DFT-HSE06 gives O-site S in calcium dihydrogen pyrophosphate (C2/c) (4e (0, 0.53, 0.25)) a (2+/+) defect level above the top of the valence band of 0.59 eV, a (2+/+) defect level below the bottom of the conduction band of 7.11 eV, a (+/0) defect level above the top of the valence band of 1.16 eV and a donor ionization energy (+/0) of 6.54 eV. r²SCAN+U predicts that the (001) facet of Ba₂Ti₆O₁₃ (barium titanium oxide) (C2/m) (outermost layer O, subsurface Ti (out of BaTi) and O, from the bulk band edges) has a conduction band minimum below the vacuum level of 2.5 eV. G0W0@r²SCAN gives Y3Pd2 (R-3) a hot-electron lifetime at 2 eV (G0W0) of 2.8 fs, an electron inelastic mean free path λ at 2 eV in the G0W0 approximation of 0.6 nm, an electron inelastic mean free path λ at 5 eV in the G0W0 approximation of 0.2 nm, a G0W0 quasiparticle lifetime of holes 2 eV below the Fermi level of 3.3 fs and a hot-hole inelastic mean free path λ_h at 2 eV from one-shot GW of 1.0 nm. DFT-r2SCAN predicts that the (112̄0) facet of wurtzite boron nitride has a specific surface energy of 2.4 J/m². r²SCAN+rVV10 gives RbIn5Br6 (C2/m) an energy separation between the two highest valence bands of 0.60 eV. DFT-r2SCAN predicts that V₅CoRu₆ intermetallic (Cmmm) has a number of 3d electrons per vanadium atom in filled states of 3.8, a barycentre of the filled part of the V 3d band referenced to the Fermi energy of -2.78 eV, a number of 3d electrons per cobalt atom in filled states of 7.6, a barycentre of the filled part of the Co 3d band referenced to the Fermi energy of -2.86 eV, a number of 4d electrons per ruthenium atom in filled states of 7.3 and a barycentre of the filled part of the Ru 4d band referenced to the Fermi energy of -3.46 eV. r²SCAN+rVV10 predicts that Y₂GeI₂ (R3̄m) has an electric field gradient V_zz at Y of 0.197 ×10²¹ V/m², an EFG asymmetry parameter η at the Y site of 0.00, an electric field gradient V_zz at Ge of 0.25 ×10²¹ V/m², an EFG asymmetry parameter η at the Ge site of 0.00, a Ge quadrupolar coupling constant C_Q (absolute value) of 1.19 MHz and a highest ν_NQR(Ge) of 0.198 MHz. r²SCAN shifted to the HSE06 gap predicts that PbPu₂O₆ (lead plutonium oxide) (C2/m) has a principal index of refraction at λ = 589 nm with vibration direction 23° from c of 2.00, an index of refraction for b-polarized light (589 nm) of 2.09 and a refractive index n at 59° from [100] (λ = 589 nm) of 2.39. DFT-r2SCAN gives Y3MgIr2PtZn2 (Amm2) an unscreened Drude plasma frequency ħω_p of 3.50 eV, a lowest of the three principal unscreened plasma energies of 3.04 eV, a first (lowest) plasmon energy of 13.24 eV, a plasmonic quality factor −ε_1/ε_2 at 633 nm of 0.33, an α_s (opaque sample) of 39 % and a luminous transmittance T_lum for a 10 nm thin film of 26 %. DFT-r2SCAN gives ScAgZnSn (Pmmm) an electric field gradient V_zz at Zn of 2.63 ×10²¹ V/m², an EFG asymmetry parameter η at the Zn site of 0.40, a Zn quadrupolar coupling constant C_Q (absolute value) of 7.76 MHz, a highest ν_NQR(Zn) of 2.26 MHz, an electric field gradient V_zz at Sn of 21.4 ×10²¹ V/m² and an EFG asymmetry parameter η at the Sn site of 0.07. DFT-r2SCAN predicts that Ca₃CuAl₃ intermetallic (C2/m) has an average Bader volume of Ca of 16.1 Å^3, an average Bader volume of Cu of 29.3 Å^3 and an average Bader volume of Al of 31.7 Å^3. DFT-r2SCAN gives yttrium oxide fluoride (P2₁/c) a 44 component of the elastic stiffness tensor in Voigt notation of 57.9 GPa, a 55 component of the elastic stiffness tensor in Voigt notation of 42.4 GPa, a 66 component of the elastic stiffness tensor in Voigt notation of 60.3 GPa, a 15 component of the elastic stiffness tensor in Voigt notation of 24.0 GPa, a 25 component of the elastic stiffness tensor in Voigt notation of -0.1 GPa and a 35 component of the elastic stiffness tensor in Voigt notation of -6.9 GPa. DFT-HSE06 gives a Zn antisite on the Cu site in wurtzite-stannite CZSiS (remark: further charges may be stable) a (+/-) defect level above the top of the valence band of 2.48 eV and a (+/-) defect level below the bottom of the conduction band of 0.19 eV. r²SCAN+rVV10 predicts that a sheet of SnZrO3 (R-3) (1 layer) has a cleavage energy E_cl of 0.2 J/m². PBEsol+DMFT predicts that Ni₂AgCuIn₂ intermetallic (P3m1) (biaxial ε_∥ = -3%, (112̄0) plane) has a largest paramagnetic-state d-shell local moment at long times of 0.075 μ_B, a largest instantaneous d-shell magnetic moment of 0.943 μ_B and a quasiparticle mass enhancement of 1.263. r²SCAN+rVV10+SOC gives Pb substituting for In (site 3 of 3) in Ba2Mg3In4Al (P-4m2) (1 in 16) (remark: doubtful: it includes the strain energy of another functional's geometry) a ΔE_sub of -0.2 eV. r²SCAN with HSE06 band edges gives Y-site Zr in YSc₃O₆ (yttrium scandium oxide) (P2₁/m) (remark: further charges may be stable) a ZPL for capture of a valence-band hole (initial charge state 0) of 3.72 eV, a Franck–Condon shift for hole capture at charge 0 of 0.84 eV, a mean phonon energy E_ph for capture of a hole by the 0 charge state of 63 meV, a lower bound on the Huang–Rhys factor S for hole capture in charge state 0 of 13.3, a classical hole capture barrier (q = 0) of 2.48 eV and an E_em (radiative h⁺ capture, initial charge 0) of 2.88 eV. DFT-HSE06 predicts that CsRb₂Sb₂Br₉ (P3̄m1) has a theoretical bandgap energy of 2.3 eV. DFT-r2SCAN predicts that Co₃Ni₂Pt₄ intermetallic (C2/m) has a formation energy from the elements of -0.1 eV per atom. r²SCAN+rVV10 shifted to the HSE06 gap gives ZrHTeI (R3m) a n_o(589 nm) of 3.71 and an index of refraction for c-polarized light (589 nm) of 3.28. DFT-HSE06 gives Na₄Y₃BiO₈ (sodium yttrium bismuth oxide) (R3̄m) a theoretical band-gap energy (incl. SOC) of 3.77 eV. DFT-r2SCAN predicts that the (130) surface of Ti4CuO2 (Cmcm) has a work function Φ of 3.5 eV. DFT-r2SCAN gives MnV₃Se₆ (manganese vanadium selenide) (R3) a bulk modulus of 79 GPa. r²SCAN+SOC gives negative charge carriers (e⁻) in half-Heusler HfRhSb (remark: The undoped crystal's own electrons and holes change the coefficient by 10 μV/K or more up to 10¹⁸ per cm³ at 900 K, and the second set's often at heavier doping and lower temperature too. Those values hang on the gap, and on giving electrons and holes the same relaxation time. HSE06 gives these bands a gap of 1.44 eV) a maximum power factor per unit relaxation time (PF/τ) at 300 K of 20 ×10¹⁰ W/(m K² s), a maximum power factor per unit relaxation time (PF/τ) at 600 K of 56 ×10¹⁰ W/(m K² s) and a maximum power factor per unit relaxation time (PF/τ) at 900 K of 94 ×10¹⁰ W/(m K² s). DFT-r2SCAN gives Ba₄SnP (barium tin phosphide) (P4/mmm) an electric field gradient V_zz at Ba of -1.27 ×10²¹ V/m², an EFG asymmetry parameter η at the Ba site of 0.18, a Ba quadrupolar coupling constant C_Q (absolute value) of 7.22 MHz, a highest ν_NQR(Ba) of 3.63 MHz, an electric field gradient V_zz at Sn of -0.33 ×10²¹ V/m² and an EFG asymmetry parameter η at the Sn site of 0.00. r²SCAN+rVV10 with HSE06 band edges predicts that F-43m ZnS(110) on F-43m LiZnN(110) has a valence band offset of the film with respect to the substrate of -1.77 eV and a conduction band offset of the film with respect to the substrate of -0.263 eV. DFT-r2SCAN predicts that Li₁₁Nb₁₂O₃₆ (lithium niobium oxide) (P1) has a convex hull distance ΔE_hull of 29 meV atom⁻¹, a cohesive energy of the solid of 6.09 eV per atom and a crystallographic density D_x of 4.60 g/cc. HSE12s predicts that Fe₆InSb (iron indium antimonide) (P4/mmm) has a theoretical bandgap energy of 0.0 eV. DFT-r2SCAN predicts that Ti₃Mo₂ intermetallic (R3̄m) has a cell volume per atom of 16 Å³ per atom. DFT-r2SCAN gives La2IrPd (Amm2) (remark: metallic, and in good metals electrons carry most of the heat) an electronic part of the thermal conductivity at 300 K derived from the electrical resistivity via the W–F law of 31 W/(m·K), a B/G ratio of 3.91, a v_l of 3.40 km/s, a S-wave velocity V_S of 1.49 km/s, a mean sound velocity v_m of 1.68 km/s, a T_Debye of 172 K and a theoretical minimum κ_L of 0.42 W/(m·K). DFT-r2SCAN predicts that Y₂RhAl₈ intermetallic (P4/mmm) has an electric field gradient V_zz at Y of -0.42 ×10²¹ V/m², an EFG asymmetry parameter η at the Y site of 0.00, an electric field gradient V_zz at Rh of -0.51 ×10²¹ V/m² and an EFG asymmetry parameter η at the Rh site of 0.00. DFT-r2SCAN gives BaTiN₂ (barium titanium nitride) (P4/nmm) a minimum titanium–nitrogen bond distance d_min of 1.81 Å and a minimum barium–nitrogen bond distance d_min of 2.83 Å.